monoclinic InK₂RbCl₄ (P2/m), -1.5% biaxial strain in the (001) plane by HISS → computed band-gap energy 4.58 eV
MgFeGeO4 (Imma) by r²SCAN+U → ⟨V_Bader⟩(Mg) 4.5 Å³, ⟨V_Bader⟩(Fe) 8.9 Å³, ⟨V_Bader⟩(Ge) 7.8 Å³, ⟨V_Bader⟩(O) 12.9 Å³
tetragonal In₃CuP₂Te₂ (P4̄m2), indium vacancy defect (VIn), site 1d at 0 0 0.5, in the growth that favours it most by r²SCAN+rVV10 with HSE06 band edges (remark: further charges may be stable) → formation energy at the VBM for charge state -3 4.10 eV
hexagonal Sn₂NiZr₆ (P6̄2m) by r²SCAN (remark: metallic, and in good metals electrons carry most of the heat) → ratio of bulk to shear moduli (K/G) 2.01, P-wave velocity V_P 5.18 km/s, transverse speed of sound 2.83 km/s, Debye sound velocity v_D 3.16 km/s, T_Debye 338 K, minimum lattice thermal conductivity κ_min 0.78 W/mK
BaMn2C2 (I4/mmm) by r²SCAN → volume dependence of the magnetic moment, ∂ln m/∂ln V 0.87, modulus of hydrostatic compression 87.1 GPa
monoclinic LiH₃O₂ (C2/m), neutral hydrogen vacancy defect (VH) (site 2 of 2), 48-atom cell by LDA → total spin moment m_s of the cell 1 Bohr magnetons, maximum site-projected spin moment 0.238 Bohr magnetons
orthorhombic RhZr₂B₆ (Pbam) by r²SCAN → ⟨V_Bader⟩(Zr) 11.7 Å³, ⟨V_Bader⟩(Rh) 13.7 Å³, ⟨V_Bader⟩(B) 8.5 Å³
orthorhombic TaLaO₄, +1.5% uniaxial strain along [100] by SevenNet-0+D3(BJ) (machine-learned potential) → strain energy 2.736 meV atom⁻¹, uniaxial stress σ (positive in tension) 4.260 GPa